Hf₂S (space group P3̄m1, no. 164) / r²SCAN / shear modulus 66.8 GPa / modulus of elasticity 173 GPa / Poisson's ratio (μ) 0.29 / crystallographic density D_x 11.2 g/cm³ / bulk modulus 139 GPa / Ranganathan–Ostoja-Starzewski anisotropy index 1.7; vs experiment: Hf2S (P63/mmc): density 11 g/cm³ (x-ray)
CoNi6Rh2 (space group C2/m) / r²SCAN / shear modulus 100 GPa / modulus of elasticity 262 GPa / Poisson's ratio (μ) 0.30 / crystallographic density D_x 9.97 g/cm³ / bulk modulus 223 GPa / Ranganathan–Ostoja-Starzewski anisotropy index 1.2
TiSnTe₆ (space group C2/m, no. 12) / r²SCAN+rVV10 / shear modulus 14.6 GPa / modulus of elasticity 36.5 GPa / Poisson's ratio (μ) 0.25 / crystallographic density D_x 6.22 g/cm³ / bulk modulus 22.1 GPa / Ranganathan–Ostoja-Starzewski anisotropy index 1.7
LaSnO (space group P4/nmm, no. 129) / r²SCAN+rVV10 / shear modulus 30 GPa / modulus of elasticity 79 GPa